Compound  Symmetry  System  Method  Remark  Result  observed
hexagonal LiBaAs (lithium barium arsenide)  No. 187  electrons as charge carriers  HSE06 + SOC  -  Seebeck coefficient at 300 K (doping 1e+18 per cm³) -326 μV/K; Seebeck coefficient at 300 K (doping 1e+19 per cm³) -148 μV/K; Seebeck coefficient at 300 K (doping 1e+20 per cm³) -48 μV/K; Seebeck coefficient at 300 K (doping 1e+21 per cm³) -86 μV/K  -
tetragonal Tl₂CdSiTe₄  No. 121  temperature: 600, bands: hse06, carriers: electrons, doping: 19  r2SCAN's bands fitted to HSE06's (with spin-orbit coupling)  -  band gap of the bands used, in HSE06 with spin-orbit coupling 0.94 eV  -
wurtzite ZnO  P63mc  O vacancy  HSE06  -  net spin moment (charge +2) 0 μB; net spin moment (charge 0) 0 μB  -
orthorhombic BaCu₄As₂ (barium copper arsenide)  No. 65  +1.2% biaxial strain in the (100) plane  HSE06  doubtful  energy relative to the unstrained cell 2.397 meV/atom  -
tetragonal Cs₂CdCrBr₆ (cesium cadmium chromium bromide)  No. 139  -  r2SCAN+U+rVV10  -  net magnetic moment 0.4 μB per atom  -
tetragonal CaC₂ (calcium carbide)  No. 139  -  r2SCAN  -  formation energy -0.1 eV per atom  formation enthalpy -62.7 kJ/mol (298 K)
BaAu2SiS4  I222  -  r2SCAN+rVV10  -  mean phonon frequency (Ba) 69 cm-1; mean phonon frequency (Au) 75 cm-1; mean phonon frequency (Si) 381 cm-1; mean phonon frequency (S) 260 cm-1  -
P-3m1 MgCl2(0001) on R-3c AlF3(0001)  -  -  r2SCAN+rVV10  -  work of separation 0.124 J/m²; shortest distance across 2.99 Å; interface dipole -0.0218 eV  -
orthorhombic CaPt₂Sn₄ intermetallic  No. 62  -  r2SCAN  -  mean Bader charge (Ca) 1.38 e; mean Bader charge (Pt) -1.38 e; mean Bader charge (Sn) 0.35 e  -
Mg2CuGaSe4  I-42m  +1.6% uniaxial strain along [110]  HSE06  -  theoretical smallest direct gap 2.181 eV  -
β-PbO  Pbcm  -  r2SCAN  -  band edge's slope at 300 K (conduction edge at a fixed lattice) -0.21 meV/K; band edge's zero point shift (conduction edge at a fixed lattice) -79 meV; band edge's shift at 300 K (conduction edge at a fixed lattice) -117 meV  -
orthorhombic MoCrCoIr intermetallic  No. 47  -  r2SCAN + SOC  -  magnetic anisotropy constant 11.3 MJ/m³; magnetic anisotropy energy 1.9 meV per magnetic atom; spin magnetisation 0.13 T  -
ScZrS2  R3m  -  r2SCAN  metallic, and in good metals electrons carry most of the heat  bulk over shear modulus 1.94; longitudinal sound speed 6.67 km/s; transverse sound speed 3.68 km/s; mean sound speed 4.10 km/s; Debye temperature 468 K; minimum lattice thermal conductivity 1.1 W/(m K)  -
triclinic Mg₄Mn₅Te₃O₁₈(001)  No. 2  -  r2SCAN  may be polar  surface energy 0.9 J/m²  -
monoclinic Ta₂Se₉ (tantalum selenide)  No. 15  -  r2SCAN+rVV10  -  mean Bader charge (Ta) 1.61 e; mean Bader charge (Se) -0.36 e  -
trigonal RbIrPoO₆  No. 149  -  r2SCAN shifted to the HSE06 gap  -  theoretical onset above band gap 0.08 eV; onset of direct absorption at 10 per μm 0.91 eV; direct absorption at 589 nm 34 per μm; efficiency of an ideal solar cell 0.5 μm thick by direct absorption 26.3 %  -